Simulation summary

Ho2PoS2 (space group Immm, #71) by HSE06+D3 → ρ 6.90 g cm⁻³, energy relative to competing phases 79 meV atom⁻¹
non-crystalline 61.3In2O3-38.7ZnO (mol%) by r2SCAN+rVV10 (remark: a learned potential made the glass) → mass density 6.65 g cm⁻³
non-crystalline 50Sc2O3-50Y2O3 (mol%) by r2SCAN+rVV10 (remark: a learned potential made the glass) → mass density 4.51 g cm⁻³
Cd2Sn2AsBiSb2 (space group C2) by r2SCAN meta-GGA → ρ 6.054 g cm⁻³, mean distance to the closest neighbouring atom 2.728 Å, lattice parameter along the a axis 14.29 Å, b-axis lattice constant 6.500 Å, length of lattice vector c 6.530 Å, cell angle beta (conventional cell) 116.5 degrees
B4P3As (space group R3m) by r2SCAN meta-GGA → ρ 3.602 g cm⁻³, mean distance to the closest neighbouring atom 1.970 Å, lattice parameter along the a axis 3.252 Å, length of lattice vector c 31.87 Å, mean distance between the boron site and the 4 closest atoms 1.992 Å
La2SnBi (space group Cmcm, #63) by r2SCAN+rVV10 → ρ 7.34 g cm⁻³, energy relative to competing phases 26 meV atom⁻¹, cohesive energy 4.72 eV atom⁻¹, density of states at the Fermi level 0.50 per eV per atom
Li5ScO4 (space group P2/m) by r2SCAN meta-GGA → ρ 2.73 g cm⁻³, energy relative to competing phases 27 meV atom⁻¹, cohesive energy 4.79 eV atom⁻¹
AgMgBeAlSe4 (space group I-4, #82) by r2SCAN+rVV10 → ρ 4.44 g cm⁻³, energy relative to competing phases 27 meV atom⁻¹, cohesive energy 3.86 eV atom⁻¹
Na15Ba12MoAs16 (space group P1, #1) by r2SCANh → ρ 4.29 g cm⁻³, energy relative to competing phases 48 meV atom⁻¹
Sb2O5 (space group Pbam) by r2SCAN meta-GGA → ρ 6.309 g cm⁻³, mean distance to the closest neighbouring atom 1.943 Å, lattice parameter along the a axis 6.237 Å, b-axis lattice constant 7.282 Å, length of lattice vector c 3.749 Å, minimum Sb–neighbor distance d_min 1.906 Å [expt.: Sb2O5 (C2/c): density = 6.7 g/cm³]
Zr3Ge2 (space group P4/mbm) by r2SCAN meta-GGA → ρ 7.14 g cm⁻³, energy relative to competing phases -3 meV atom⁻¹, cohesive energy 5.86 eV atom⁻¹, density of states at the Fermi level 0.76 per eV per atom
non-crystalline Sb52Se21Te14S13 by r2SCAN+rVV10 (remark: a learned potential made the glass) → mass density 5.394 g cm⁻³, modulus of elasticity in tension 21.516 GPa, mean coordination number (MCN) 2.672, mean bond distance 2.738 Å, formation energy relative to the pure elements -0.073 eV atom⁻¹